Computed values

| Crystal | Space group | Functional | net μ_spin (SOC) [μB per formula unit] |
|---|---|---|---|
| TaNi₉As₂ | P4/mmm | r²SCAN | 1.87 |
| Ba₄YPt₃O₁₂ | C2/m | r²SCAN | 0.46 |